r²SCAN+rVV10 gives Be₂BC [R3̄m] a unit cell volume (hexagonal axes) of 160.1 Å³, a number of formula units Z of 6 and a volume per atom of 6.670 Å³.

SevenNet-l3i5 (machine-learned potential) predicts that Hg₃CdSSe₃ [R3m] has a unit cell volume (hexagonal axes) of 568.6 Å³ and a number of atoms in the cell of 24.

r2SCAN predicts that C15 YCo₂ has a unit cell volume (Z = 8) of 368.6 Å³ and a volume per atom of 15.36 Å³.

PBE gives LiAgPdH2 [Cmcm] (remark: doubtful: it relaxed to a cell whose proportions differ from the given one's by over 8%) a unit cell volume of 219.7 Å³ and a number of formula units Z of 4.

PBE predicts that Fe5Ni [Cmmm] has a unit cell volume of 139.5 Å³ and a number of atoms in the cell of 12.

r²SCAN+rVV10 predicts that Hf₅Ge₃ [P6₃/mcm] has a unit cell volume of 300.5 Å³ and a number of formula units Z of 2.

r²SCAN+SOC gives Zr2VMo2 [R-3m] a unit cell volume (hexagonal axes, 15 atoms) of 262.5 Å³.

SevenNet-l3i5+D3(BJ) (machine-learned potential) gives Ba₄Zr₃O₁₀ [I4/mmm] a unit cell volume (34 atoms) of 544.3 Å³.

r2SCAN gives Mg2WMoN4 [Pmmn] a unit cell volume (16 atoms) of 154.7 Å³.

r2SCAN gives CsRb3Na2O6 [Pmm2] a unit cell volume of 493.2 Å³ and a number of atoms in the cell of 24.

HSE06 gives BaPtSnGe₂ [I4mm] a unit cell volume (Z = 2) of 233.1 Å³.

PBE predicts that ZnIn2Se4 [Fd-3m] has a unit cell volume (56 atoms) of 1477 Å³.

r2SCAN gives CaBeTe₂ [Fdd2] a unit cell volume of 905.0 Å³ and a number of formula units Z of 8.

r2SCAN gives Rb₂NaReO₄ [I4̄] a unit cell volume of 296.8 Å³, a number of formula units Z of 2 and a volume per atom of 18.55 Å³.

PBEsol predicts that Ag₄ZnCdO₈ [F4̄3m] has a unit cell volume of 721.0 Å³ and a number of formula units Z of 4.

PBE gives DyPdSn [Pnma] a unit cell volume (12 atoms) of 267.6 Å³.

r²SCAN+rVV10 gives LiMgI₃ [P3̄1m] a unit cell volume of 339.0 Å³ and a number of formula units Z of 2.

r²SCAN+D4 gives Si₅N₂Te₂Cl₁₀ [P1] a unit cell volume (Z = 1) of 562.2 Å³.

r2SCAN predicts that Mg₂In₂Br₅Cl [I4/mmm] has a unit cell volume of 573.5 Å³ and a number of atoms in the cell of 20.

PET-MAD-S 1.6 (machine-learned potential) predicts that Sr₂HfTiSe₆ [P4mm] has a unit cell volume of 270.9 Å³ and a number of atoms in the cell of 10.

r2SCAN gives TaNbO₅ [I4₁md] a unit cell volume of 386.7 Å³, a number of formula units Z of 4 and a volume per atom of 13.81 Å³.

PET-MAD-S 1.6 (machine-learned potential) gives ZrTaNb₂N₄ [P3m1] a unit cell volume (Z = 1) of 87.74 Å³.

r2SCAN predicts that BaLa₂Ga₂As₄ [Pc] has a unit cell volume of 2007 Å³, a number of atoms in the cell of 72 and a volume per atom of 27.88 Å³.

r2SCAN gives Cs8S2TeSe [C2/m] a unit cell volume of 1202 Å³ and a number of formula units Z of 2.

r²SCAN+rVV10 predicts that Ta₃SiBi₂ [P1̄] has a unit cell volume of 1068 Å³ and a number of formula units Z of 8.

PBEsol gives Cu₂CdAlTe₄ [Fmm2] a unit cell volume of 894.1 Å³ and a number of formula units Z of 4.

r2SCAN gives TaNbGa [I4mm] a unit cell volume (6 atoms) of 102.4 Å³.

vdW-DF3-opt2 gives CdO (cadmium oxide) [Fm3̄m] a unit cell volume of 106.3 Å³, a number of formula units Z of 4 and a volume per atom of 13.28 Å³.

HSE06 predicts that CaRuB [P4/nmm] has a unit cell volume of 129.1 Å³ and a number of formula units Z of 2.

PBEsol predicts that Y₂C₃ (yttrium sesquicarbide) [I4̄3d] has a unit cell volume of 540.7 Å³ and a number of formula units Z of 8.

PBE predicts that Ca₂CoFeO₆ [P2₁/c] has a unit cell volume (Z = 2) of 208.8 Å³.

LDA gives AgCu₃O₂ [Cmce] a unit cell volume (24 atoms) of 317.1 Å³.